First-principles data

- ZrKCsS3 (C2/c), Al atom occupying a Zr lattice site (AlZr): hybrid DFT (HSE06) (3+/+) defect level above the top of the valence band 0.33 eV, (3+/+) defect level below the bottom of the conduction band 2.67 eV, (+/-) defect level above the top of the valence band 1.43 eV, (+/-) defect level below the bottom of the conduction band 1.57 eV
- Ca4SiN4 (P21/c), interstitial Si: r2SCAN with HSE06 band edges (remark: further charges may be stable) (+/-) defect level above the top of the valence band 1.82 eV, (+/-) defect level below the bottom of the conduction band 0.64 eV
- amorphous Zr2Al2O7, Sn atom occupying an Al site (SnAl), site average: hybrid DFT (HSE06) (remark: this method failed its lab check; a learned potential made the glass) (+/0) defect level above the top of the valence band 3.87 eV, (+/0) defect level below the bottom of the conduction band 1.41 eV, (0/-) defect level above the top of the valence band 3.09 eV, (0/-) defect level below the bottom of the conduction band 2.18 eV, (+/-) defect level above the top of the valence band 3.48 eV, (+/-) defect level below the bottom of the conduction band 1.79 eV
- CuYCaTeSe2 (Cmcm), H at an interstitial site (H(i)): r2SCAN+rVV10 with HSE06 band edges (remark: further charges may be stable) (+/-) defect level above the top of the valence band 0.76 eV, (+/-) defect level below the bottom of the conduction band 0.71 eV
- GaAgSiS4 (I-4), Ag vacancy (VAg): hybrid DFT (HSE06) (remark: further charges may be stable) (+/0) defect level above the top of the valence band 0.06 eV, (+/0) defect level below the bottom of the conduction band 3.50 eV, (0/-) defect level above the top of the valence band 0.09 eV, (0/-) defect level below the bottom of the conduction band 3.47 eV
- Mg3As2 (Ia-3), O on As's site, site 24d at 0.27 0 0.25: DD-RSH-CAM (+/0) defect level above the top of the valence band 1.69 eV, (+/0) defect level below the bottom of the conduction band 0.63 eV, (0/-) defect level above the top of the valence band 1.85 eV, (0/-) defect level below the bottom of the conduction band 0.47 eV
- monoclinic ZrO2 (P21/c), interstitial Ta: hybrid DFT (HSE06) (remark: further charges may be stable) (5+/4+) defect level above the top of the valence band 2.24 eV, (5+/4+) defect level below the bottom of the conduction band 3.02 eV, (4+/3+) defect level above the top of the valence band 3.04 eV, (4+/3+) defect level below the bottom of the conduction band 2.21 eV, (3+/2+) defect level above the top of the valence band 3.36 eV, (3+/2+) defect level below the bottom of the conduction band 1.89 eV
- amorphous La2Si2O7, Si vacancy (VSi), site average: DFT (r2SCAN) (remark: the same calculation in HSE06 failed its lab check; a learned potential made the glass) (2-/3-) defect level above the top of the valence band 2.26 eV, (3-/4-) defect level above the top of the valence band 1.55 eV, (2-/4-) defect level above the top of the valence band 1.91 eV
- amorphous Ta2O5, Fe at an interstitial site (Fe(i)), site average: hybrid DFT (HSE06) (remark: this method failed its lab check; a learned potential made the glass; the carrier often lies away from the defect) (4+/3+) defect level above the top of the valence band 0.77 eV, (4+/3+) defect level below the bottom of the conduction band 4.12 eV
- 2H-MoS2 (P63/mmc), C on S's site next to Se on S's site: DFT (r2SCAN) (remark: C_S–Se_S(-1) has its parts in two layers) (0/-) defect level above the top of the valence band 0.47 eV
- Ti2RbBr9 (P2/c), Se atom occupying a Br lattice site (SeBr), Wyckoff 2f, x = 0.5, y = 0.46, z = 0.25: hybrid DFT (HSE06) (+/0) defect level above the top of the valence band 1.13 eV, (+/0) defect level below the bottom of the conduction band 1.56 eV, (0/-) defect level above the top of the valence band 1.70 eV, (0/-) defect level below the bottom of the conduction band 0.99 eV
- ZnSrPF (P4/nmm), Sr vacancy (VSr): hybrid DFT (HSE06) (0/-) defect level above the top of the valence band 0.05 eV, (0/-) defect level below the bottom of the conduction band 1.66 eV, (-/2-) defect level above the top of the valence band 0.20 eV, (-/2-) defect level below the bottom of the conduction band 1.51 eV
- KSi2P3 (C2/c), K vacancy (VK), Wyckoff site 8f, x = 0.08, y = 0.19, z = 0.07: r2SCAN with HSE06 band edges (remark: further charges may be stable) (0/-) defect level above the top of the valence band 0.35 eV, (0/-) defect level below the bottom of the conduction band 1.33 eV
- 4H-SiC (P63mc), interstitial Fe: hybrid DFT (HSE06) (-/2-) defect level above the top of the valence band 2.90 eV, (-/2-) defect level below the bottom of the conduction band 0.25 eV
- chalcopyrite SnMgP2, C atom occupying a P lattice site (CP): r2SCAN with HSE06 band edges (remark: further charges may be stable) (0/-) defect level above the top of the valence band 0.34 eV, (0/-) defect level below the bottom of the conduction band 1.76 eV
- 2H-WSe2 (P63/mmc), interstitial Zn: hybrid DFT (HSE06) (remark: further charges may be stable) (2+/+) defect level above the top of the valence band 0.54 eV, (2+/+) defect level below the bottom of the conduction band 0.98 eV, (+/0) defect level above the top of the valence band 0.90 eV, (+/0) defect level below the bottom of the conduction band 0.62 eV